Calculated properties

tetragonal Ba2OTe (P4/nmm), Br_O center, 1 out of 8 / r2SCAN (remark: doubtful) / total magnetic moment per cell: 0.002 Bohr magnetons / maximum local spin moment: 0.000 Bohr magnetons
SiSSe (C2/m), Ga substituting for Si, 1 in 12 / r2SCAN+D3(BJ) (remark: doubtful: the moment doesn't fit the electron count, so bands are partly filled on this k-mesh) / total magnetic moment per cell: 0.673 Bohr magnetons / maximum local spin moment: 0.089 Bohr magnetons
tetragonal Na2CdSiSe4 (I-4), Bi_Si center, 1 out of 4 / TASK / total magnetic moment per cell: 0.994 Bohr magnetons / maximum local spin moment: 0.149 Bohr magnetons
KNa2P (Pmmn), neutral F interstitial, 32-atom cell / r2SCAN (remark: doubtful) / total magnetic moment per cell: 0.999 Bohr magnetons
triclinic NiTe2V2O10 (P-1), neutral v_O center (next to 1 Ni and 2 Te), 30 atoms/cell / MS1 / total magnetic moment per cell: 4 Bohr magnetons / maximum local spin moment: 1.633 Bohr magnetons
MgLa2GeO6 (R-3), Li substituting for Ge, 1 in 4 / PBEsol / total magnetic moment per cell: 3 Bohr magnetons / maximum local spin moment: 0.279 Bohr magnetons
rock-salt MgSe (Fm-3m), Ti substituting for Mg, 1 in 16 / SOGGA (remark: doubtful: the moment doesn't fit the electron count, so bands are partly filled on this k-mesh) / total magnetic moment per cell: 1.86 Bohr magnetons / maximum local spin moment: 1.352 Bohr magnetons
tetragonal LaVO4, Ru_V center, 1 out of 6 / optB88-vdW / total magnetic moment per cell: 1 Bohr magnetons / maximum local spin moment: 0.566 Bohr magnetons